DFT results

* P63mc InN(0001)A on Pnma ThS2(001): r2SCAN+rVV10 interface separation energy 1.59 J/m², shortest film–substrate distance 1.78 Å, dipole-induced potential shift at the interface 0.16 eV
* ZnGe2O5 (P2_1/c): DFT-r2SCAN volume 11.9 Å³/atom
* NaLiAu2Pb2Te4 (P2), -1% uniaxial strain along [100]: DD-r2SCANH theoretical energy gap 1.54 eV
* Gd3Mg3PtGe2 (P-62m): DFT-r2SCAN shortest Mg–Pt bond length 2.77 Å, shortest Mg–Ge bond length 2.84 Å, shortest Gd–Pt bond length 3.01 Å
* La2MgBi (P4/mmm): r2SCAN+rVV10 formation energy per atom -0.65 eV per atom
* CuAlTeS (Cc), holes: r2SCAN + spin-orbit coupling maximum PF/τ at 300 K 10 ×10¹⁰ W/(m K² s), maximum PF/τ at 600 K 27 ×10¹⁰ W/(m K² s), maximum PF/τ at 900 K 42 ×10¹⁰ W/(m K² s)
* amorphous Hf62Ti20La10Nb8 oxide: DFT-r2SCAN (remark: a learned potential made the glass) static dielectric constant ε0 19.816
* Ba2HfO4 (I4/mmm), chlorine atom occupying an oxygen lattice site, lattice site 4e (0, 0, 0.16), growth environment where the defect forms most readily: r2SCAN with HSE06 band edges (remark: further charges may be stable) E_f(q = +1, EF = E_VBM) -2.24 eV, E_f(q = 0, EF = E_VBM) 2.61 eV